DFT results

rhombohedral PtNi₄Si₁₀ (platinum nickel silicide) (space group No. 166); GGA-PBEsol; volume of the unit cell (hexagonal axes): 616.1 Å³; number of formula units Z: 3; volume per atom: 13.69 Å³
cubic Co₂MnGe (cobalt manganese germanide) (space group No. 225); r2SCAN meta-GGA; volume of the unit cell: 183.8 Å³; number of atoms in the cell: 16
hexagonal scandium(III) selenite (space group No. 176); HSE06 hybrid DFT; volume of the unit cell (28 atoms): 463.7 Å³
tetragonal Mn₄Al₂B₄PoO₁₂ (space group No. 121); r²SCAN+U; volume of the unit cell (46 atoms): 561.7 Å³
hexagonal La-Pt-Al compound LaPt₂Al₃ (space group No. 191); r2SCAN meta-GGA; volume of the unit cell: 111.5 Å³; number of atoms in the cell: 6; volume per atom: 18.58 Å³
Ni8ZnSi2 (space group Immm); r2SCAN meta-GGA; volume of the unit cell (Z = 2): 241.5 Å³
tetragonal Pt-Sn-Bi compound Pt₉Sn₂Bi (space group No. 123); r2SCAN meta-GGA; volume of the unit cell (Z = 1): 201.2 Å³
orthorhombic Hf₃CN₂ (space group No. 71); HISS+SOC; volume of the unit cell (Z = 2): 141.3 Å³
hexagonal Sc₁₀Ge₃Sb₃ (space group No. 189); r2SCAN meta-GGA; volume of the unit cell: 343.8 Å³; number of atoms in the cell: 16
trigonal ordered Cd₀.₅Mg₀.₅Se (space group No. 156); SevenNet-l3i5+D3(BJ) (machine-learned potential); volume of the unit cell (4 atoms): 109.5 Å³
orthorhombic ZrZn₂Ge₂ (zirconium zinc germanide) (space group No. 63); r2SCAN meta-GGA; volume of the unit cell (Z = 4): 331.2 Å³
h-TiAl₂; PET-OMat-S (machine-learned potential); volume of the unit cell (Z = 4): 191.2 Å³; volume per atom: 15.93 Å³
HfVSe2Te2 (space group P-3m1); r²SCAN+D3(BJ); volume of the unit cell: 149.7 Å³; number of formula units Z: 1
PbBiF5 (space group C2/c); GGA-PBEsol; volume of the unit cell: 586.4 Å³; number of atoms in the cell: 28; volume per atom: 20.94 Å³
rhombohedral ZnS₂C₂Se₆F₆ (space group No. 148); r²SCAN+D3(BJ); volume of the unit cell (hexagonal axes): 997.2 Å³; number of formula units Z: 3
triclinic ZnIn₃AsS₄ (space group No. 1); r²SCAN+D4; volume of the unit cell (Z = 1): 226.9 Å³; volume per atom: 25.21 Å³
hexagonal Na-Mg-Sn compound Na₂MgSn (space group No. 194); BLYP; volume of the unit cell: 234.6 Å³; number of formula units Z: 2; volume per atom: 29.32 Å³
tetragonal La₂BiO₂ (lanthanum bismuth oxide) (space group No. 139); MS-PBEl; volume of the unit cell (Z = 2): 237.3 Å³
thorite (thorium(IV) silicate); r2SCAN meta-GGA; volume of the unit cell: 323.5 Å³; number of formula units Z: 4
cubic caesium lead triiodide; LAK; volume of the unit cell (Z = 1): 263.8 Å³
KBaCu2Sb2 (space group P21/c); r²SCAN+rVV10; volume of the unit cell: 1376 Å³; number of atoms in the cell: 48
MnCu2Hf2F14 (space group P1); PBE+U; volume of the unit cell (Z = 1): 262.2 Å³
orthorhombic Cs₂Cu₂SSe (space group No. 38); GGA-PBEsol; volume of the unit cell: 406.7 Å³; number of formula units Z: 2
MgY3O (space group Pm-3m); DFT-LDA; volume of the unit cell (5 atoms): 105.4 Å³; volume per atom: 21.08 Å³